DFT results

According to HSE06, Ba1 Ni1 O2 (#63) has a distance from Ni to its farthest first-shell neighbor of 1.874 Å.